DFT results

| Crystal | Symmetry | System | Method | Result |
|---|---|---|---|---|
| NaScSe2 | R-3m, no. 166 | - | r²SCAN | reaction energy for release of solid selenium 3.60 eV per Se atom; first-stage gravimetric selenium release capacity 17.5 % |
| NaLiWO4 | Imma, no. 74 | - | PBE | mass per unit volume 5.15 g/cm³; energy relative to the most stable decomposition products 34 meV/atom; cohesive energy (E_coh) 5.56 eV per atom |
| SnSi7 | P3m1 | on the lattice of GeSi7 | PBEsol | density of electronic states g(E) within roughly 0.2 eV on either side of the Fermi level 0.110 states/eV per atom |
| NaInO2 | R-3m | -0.5% uniaxial strain along [0001] | PBEsol | min. optical phonon freq. at Γ (imag. as negative) 149.1 1/cm; κl,avg (300 K) 10.36 W/(m K); lattice thermal conductivity κ⊥ (normal to c) at 300 K 13.08 W/(m K); isotropic average of the lattice thermal conductivity tensor at 300 K in the absence of isotopic disorder 10.37 W/(m K) |
| EuReB4 | Cmmm, no. 65 | - | r²SCAN | enthalpy of formation -0.47 eV per atom |
| Mn2FeCo3Si3 | Amm2, no. 38 | - | r²SCAN | mass per unit volume 6.69 g/cm³; energy relative to the most stable decomposition products 67 meV/atom; cohesive energy (E_coh) 4.74 eV per atom; electronic density of states at the Fermi level N(EF) 0.49 per eV per atom |
| MnOsF6 | R-3 | - | r²SCAN+U | enthalpy of formation -2.29 eV per atom |
| GdLuO3 | Cm | - | r²SCAN | atomic volume 13.7 A^3/atom |